Calculated properties

Compound; Symmetry; Case; Method; Remark; Result
Nb2Te3O11; P21212; (011) surface, ending in O (out of TeO2) over O, O, Te, O, TeO (out of TeO2) and O, from the bulk band edges; r²SCAN; -; surface ionisation energy 7.38 eV
lutetium oxybromide; P4/nmm; electrons; HSE06+SOC; -; "max. power factor/τ (T = 300 K) 4.2 ×10¹⁰ W/(m K² s); max. power factor/τ (T = 600 K) 14 ×10¹⁰ W/(m K² s); max. power factor/τ (T = 900 K) 32 ×10¹⁰ W/(m K² s)"
platinum diselenide; R-3m; -; HSE; -; "high-frequency relative permittivity 13.2; refractive index n 3.63; optical birefringence 1.250; normal-incidence reflectivity from ε∞ 0.323; electronic dipole polarizability 13.0 Å³ per formula unit"
Ba2Zn4Al3Sn; P-4m2; -; r²SCAN; -; "principal EFG component Vzz at the Ba site 3.45 ×10²¹ V/m²; Ba-site field-gradient asymmetry parameter 0.76; absolute value of the nuclear quadrupole coupling constant of barium 19.7 MHz; highest zero-field quadrupole resonance frequency of the Ba nuclei 10.7 MHz; principal EFG component Vzz at the Sn site -14.1 ×10²¹ V/m²; Sn-site field-gradient asymmetry parameter 0.00"
NbRh/3C-SiC(001); -; -; r²SCAN with HSE06 band edges; this method failed its lab check; "n-type SBH 0.72 eV; p-type SBH 1.50 eV"
Ba2Pd3Ga2; C2/m; -; r²SCAN; -; "hyperbolic bandwidth 0.00 eV; average interband ε₂ between 800 and 2500 nm 32"
Y4Sc2C3S3; C2/c; -; r²SCAN shifted to the HSE06 gap; -; "zero-frequency electronic refractive index 3.30; high-frequency relative permittivity 10.9; refractive index at a wavelength of 589 nm 3.33; birefringence in the long-wavelength limit 0.349; birefringence at 589 nm 0.383; energy at which direct absorption first reaches 1 per micrometre 1.05 eV"
C5H8F4N2O; C2/c; -; r²SCAN+rVV10; -; "vibrational free energy at 50 K 195 meV per atom; vibrational free energy at 100 K 193 meV per atom; vibrational free energy at 200 K 186 meV per atom; vibrational free energy at 298 K 176 meV per atom; vibrational free energy at 600 K 123 meV per atom; vibrational free energy at 1000 K 15 meV per atom"
LaEuGa3O7; Cmm2; -; r²SCAN; -; "O 2p electron count per atom (filled states) 4.9; O 2p-band center vs. EF (occupied states) -5.97 eV"
magnesium thioaluminate; P4122; -; r²SCAN+rVV10; -; enthalpy of formation -1.39 eV/atom
Te3SeO8; P-1; -; r²SCAN+rVV10; -; "intralayer electron effective mass 1.0 mₑ; electron DOS mass mde 2.0 mₑ; effective density of states for electrons at room temperature 7.3e+19 cm⁻³; CB1–CB2 separation 0.19 eV; effective mass of a hole (m*h) 2.7 mₑ; in-plane mh* 2.8 mₑ"
PdNiAuSn; I-4m2; -; GGA-PBEsol; doubtful; "basal-plane resistivity due to electron-phonon scattering at room temperature 15.85 uOhm cm; c-axis resistivity due to electron-phonon scattering at room temperature 12.29 uOhm cm; λ 0.498; electron mean free path at room temperature 6.598 nm"
Ba2AuN; R-3m; -; PET-MAD-S 1.6 (machine-learned potential); -; minimum optical phonon frequency ω_min at the Γ point (imaginary modes negative) 50.69 cm^-1
amorphous Ge48Se18Te34; -; -; r²SCAN with HSE06's shift; a learned potential made the glass; refractive index (1550 nm) 4.337
Zr5Pt3; P-4m2; -; EAM (force field); -; minimum optical phonon frequency ω_min at the Γ point (imaginary modes negative) 22.96 cm^-1
disilicon dinitride oxide; Cmc21; silicon–nitrogen divacancy (V_{Si}–V_{N}); r²SCAN; "v_N–v_Si(-1) can rearrange into a lower defect; v_N–v_Si(-2) can rearrange into a lower defect; v_N–v_Si can rearrange into a lower defect"; transition level ε(-/2-) measured from the VBM 2.17 eV